Simulation summary

PBE predicts that Li₅TmMg₂Ir₂ (R3̄m, rhombohedral) has a volume of the unit cell (hexagonal axes) of 541.8 Å³ and a number of atoms in the cell of 30.
PBE+D3(BJ) predicts that Au₂Ga₂SSe₃ (P3m1, trigonal) has a volume of the unit cell of 201.7 Å³ and a number of formula units Z of 1.
PBEsol predicts that Mo (Im3̄m, cubic) has a volume of the unit cell (2 atoms) of 30.60 Å³ and a volume per atom of 15.30 Å³.
mBEEF gives NbWMn₂ (Fm3̄m, cubic) a volume of the unit cell (Z = 4) of 215.2 Å³.
PBEsol predicts that RbTlO₂ (R3̄m, rhombohedral) has a volume of the unit cell (hexagonal axes, Z = 3) of 199.8 Å³ and a volume per atom of 16.65 Å³.
r2SCAN+U predicts that Sr2CoTeO6 (P21/c) has a volume of the unit cell (Z = 2) of 252.6 Å³.
r²SCAN predicts that LiTl (Pm3̄m, cubic) has a volume of the unit cell of 41.17 Å³ and a number of formula units Z of 1.
PET-MAD-S 1.6 (machine-learned potential) predicts that PdTeSe (P3m1, trigonal) has a volume of the unit cell of 68.20 Å³ and a number of atoms in the cell of 3.
LDA gives SiGe (P63mc) a volume of the unit cell of 251.0 Å³ and a number of formula units Z of 6.
r2SCAN+rVV10 predicts that KRbSnCl₆ (P3m1, trigonal) has a volume of the unit cell of 246.0 Å³ and a number of formula units Z of 1.
PBEsol gives fcc Ca (Fm3̄m, cubic) a volume of the unit cell of 162.4 Å³ and a number of atoms in the cell of 4.
rev-vdW-DF2 predicts that SrCaCu2Si2 (P4mm) has a volume of the unit cell of 122.2 Å³, a number of formula units Z of 1 and a volume per atom of 20.37 Å³.
r2SCAN+rVV10 predicts that SrBe₂P₂ (P3̄m1, trigonal) has a volume of the unit cell (5 atoms) of 86.50 Å³.
r2SCAN0 predicts that In₂Ga₃N₅ (Imm2, orthorhombic) has a volume of the unit cell of 253.5 Å³, a number of formula units Z of 2 and a volume per atom of 12.68 Å³.
optB86b-vdW gives Tm(OH)2Cl (P21/m) a volume of the unit cell (Z = 2) of 136.8 Å³ and a volume per atom of 11.40 Å³.
r²SCAN predicts that Ac₂S₂Te (P3̄m1, trigonal) has a volume of the unit cell of 167.8 Å³ and a number of formula units Z of 1.